Simulation summary

With r²SCAN, we obtain for SrTa2O6 (space group P4/mmm) a nearest neighbours (Ta–O) of 1.91 Å and a nearest neighbours (Sr–O) of 2.71 Å. With PBEsol, we obtain for Mo10 Ta2 Ti1 W3 (space group Pmmm) a density of states within about 0.4 eV of the Fermi level of 0.499 states/eV per atom, a shear modulus (Hill average) of 115.6 GPa, a Young's modulus (Hill average) of 303.2 GPa, a highest zone-centre vibration of the computed cell of 295.0 cm⁻¹, a Poisson's ratio (Hill average) of 0.312 and a longitudinal speed of sound in a polycrystal of 5.752 km/s. With r²SCAN, we obtain for a neutral Gd vacancy in Al16 Gd12 La4 O47 (space group Pm) a change of the net moment by a vacancy of -6 μB. With r²SCAN, we obtain for Ga5 Si2 Y4 (space group P2/m) an elastic constant (C11) of 117 GPa, an elastic constant (C12) of 64.8 GPa, an elastic constant (C13) of 46.6 GPa, an elastic constant (C22) of 129 GPa, an elastic constant (C23) of 54.6 GPa and an elastic constant (C33) of 146 GPa. Calculations on Mo1 Nb1 Ta1 V1 (space group Imm2) with r²SCAN yield an interband ε2 (0.5 eV) of 86, an interband ε2 (0.75 eV) of 65, an interband ε2 (1 eV) of 49, an interband ε2 (1.25 eV) of 38, an interband ε2 (1.5 eV) of 28 and an interband ε2 (2 eV) of 24. With r²SCAN+rVV10, we obtain for Mg1 Rb2 S4 Sn1 (space group I-4) a field gradient Vzz (Mg) of 1.93 ×10²¹ V/m², a field gradient's asymmetry (Mg) of 0.00, a quadrupole coupling size (Mg) of 9.27 MHz, a highest NQR line (Mg) of 2.78 MHz, a field gradient Vzz (Sn) of 5.87 ×10²¹ V/m² and a field gradient's asymmetry (Sn) of 0.00. Calculations on tetragonal VIr (+3.6% shear deformation between [110] and [001]) with TASK yield a density of states within about 0.2 eV of the Fermi level of 1.010 states/eV per atom and a mean Fermi velocity of 4.642 10⁵ m/s. Calculations on a neutral O vacancy in Ca2ZnSi2O7 (space group P-421m) (site 8f at 0.08 0.19 0.78, O-rich) with r²SCAN yield a formation energy of 5.03 eV. With HSE06, we obtain for Al at the Ga position adjacent to Sc at the Ga position in hexagonal gallium nitride a binding energy (positive if they attract) (Fermi level at the valence band's top) of 0.03 eV, a binding energy (positive if they attract) (Fermi level at mid-gap) of 0.03 eV, a binding energy (positive if they attract) (Fermi level at the conduction band's bottom) of 0.03 eV and a binding energy (positive if they attract) (between neutral defects) of 0.03 eV. With r²SCAN, we obtain for C2 Co1 Nd1 (space group Cc) a shear modulus of 88.8 GPa, a Young's modulus of 227 GPa, a Poisson ratio of 0.28, a density of 7.31 g/cm³, a hydrostatic bulk modulus of 168 GPa and a universal anisotropy index of 0.22. Calculations on Li3 Pb2 Se6 U1 (space group C2/m) with r²SCAN+rVV10 yield a distance to the next valence band of its spin of 0.23 eV. Calculations on C8H4Br3N (space group P21/c) with r²SCAN+rVV10 shifted to the HSE06 gap yield a refractive index at long wavelengths of 1.91, an electronic permittivity of 3.65, a refractive index at 589 nm of 1.98, a birefringence at long wavelengths of 0.411, a birefringence at 589 nm of 0.475 and a Abbe number of 18. With r²SCAN, we obtain for Ag6 La5 Sc1 (space group Immm) a plasma frequency of 3.14 eV, a rms Fermi velocity of 3.51 ×10⁵ m/s, a resistivity times mean free path of 19.2 ×10⁻¹⁶ Ω m², a lowest plasma frequency of 2.97 eV, a highest plasma frequency of 3.32 eV and a resistivity times mean free path along best axis of 17.3 ×10⁻¹⁶ Ω m². With r²SCAN, we obtain for B19 MoIr (space group Pmma) a resistivity at 300 K (a) of 11 μΩ cm, a resistivity at 300 K (b) of 12 μΩ cm and a resistivity at 300 K (c) of 12 μΩ cm. Calculations on K2 Pt1 Se2 (space group Immm) with HSE06 yield a calculated band gap of 1.99 eV. Calculations on Cu2 Ti1 Zn1 (space group F-43m) with r²SCAN yield a unscreened plasma energy of free electrons of 3.75 eV, a lowest plasmon of 14.16 eV, a sunlight absorbed by an opaque piece of 48 %, a daylight through a 10 nm film of 32 % and a mean interband ε2 from 800 to 2500 nm of 29. With r²SCAN, we obtain for C_N at the ZrB2(0001)/GaN(0001) interface (sheet concentration of 2.85×10¹⁴ atoms/cm²) (remark: a lone dopant may differ; an idealized interface; this method failed its lab check on Si and Ge) a shift of the electron barrier (doped less clean) of 0.03 eV. With r²SCAN, we obtain for Y2BiSbO8 (space group Cmmm) an electron mass (along a) of 0.29 m_e, an electron mass (along c) of 0.31 m_e and an electron mass (along b) of 0.52 m_e. With r²SCAN with HSE06 band edges, we obtain for monoclinic Dy2O3 (space group C2/m) (remark: only lower bounds) a p type limit above valence band of 0.99 eV and a n type limit below conduction band of -0.31 eV. Calculations on C10H11N3OS (space group P-1) with r²SCAN+rVV10 yield a volume of 9.7 Å³ per atom. With r²SCAN, we obtain for Ba1 Ga2 In1 Zn1 (space group Imm2) a permittivity at 633 nm (ε1) of -3.2 and a permittivity at 633 nm (ε2) of 23. Calculations on C7H12Cl3NO4S (space group P-1) with r²SCAN+rVV10 yield an energy above hull of 217 meV/atom, a cohesive energy of 4.23 eV/atom and a density of 1.69 g/cm³. Calculations on C12 W1 Zr11 (space group C2/m) (slab: large) with RPBE yield an adsorption energy of H by RPBE of -0.42 eV. Calculations on a Si-on-N antisite in orthorhombic beryllium silicon nitride (space group Pna21) (Wyckoff site 4a, x = 0.08, y = 0.62, z = 0.37) with HSE06 (remark: further charges may be stable) yield a transition level above valence band (+3/+2) of 1.76 eV, a transition level below conduction band (+3/+2) of 4.74 eV, a transition level above valence band (+2/+1) of 2.13 eV, a transition level below conduction band (+2/+1) of 4.38 eV, a transition level above valence band (+1/0) of 2.69 eV and a transition level below conduction band (+1/0) of 3.81 eV.